First-principles data

Formula & Space group & Method & Electron mean free path at 300 K [nm] \\
\hline
Ni3Sb & No. 194 & phonons alone in PBEsol, at 300 K & 6.4 \\
LuYSb2 & P4/mmm & phonons alone in PBEsol, at 300 K & 27.8 \\
GaZr2GeTe2 & No. 115 & phonons alone in PBEsol, at 300 K & 14.8 \\
TcGe & No. 198 & phonons alone in PBEsol, at 300 K & 2.5 \\
YZnAl & P-3m1 & phonons alone in PBEsol, at 300 K & 6.0 \\